Simulation summary

According to DFT (PBEsol), a thin film exposing the (110) face of RhCu4Al5 (~9 Å slab cut parallel to {310} of the cubic parent structure, with Ag occupying the outermost Cu sites) has a density of states within about 0.2 eV of the Fermi level of 0.344 states/eV per atom. At the DFT (PBEsol) level, Rh3CuAl2 [No. 156] shows a density of states within about 0.2 eV of the Fermi level of 0.571 states/eV per atom, a shear modulus (Hill average) of 90.33 GPa, a Young's modulus (Hill average) of 234.7 GPa, an elastic constant C11 of 336.7 GPa, an elastic constant C12 of 117.7 GPa and an elastic constant C13 of 114.4 GPa. According to rev-vdW-DF2, HNiS2 [No. 31] has a density of states within about 0.2 eV of the Fermi level of 0.268 states/eV per atom. At the DFT-LDA level, the (010) surface of BaZnIn [C2/m] (7.5 Å film) shows a density of states within about 0.2 eV of the Fermi level of 0.737 states/eV per atom.